Q: What does DFT (r2SCAN) give for normal spinel Mg₂SnO₄?
A: The crystallographic density D_x is 4.888 g/cm³, the mean NN distance is 2.002 Å, the a-axis length is 8.566 Å and the mean nearest-neighbour (NN) distance of tin for a coordination number of 4 is 1.972 Å.
Measurements on it find a density of 4.864 g/cm³ (spinel, X-ray density) and a = 8.58 Å (spinel).

Task: estimate the PET-OMAD-S+D3(BJ) (machine-learned potential) result for Sr₂GaP₂O₈F₂ (space group P2₁/c) (-0.75% equibiaxial strain in (001)).
Answer: average volume per atom 12.4 Å3/atom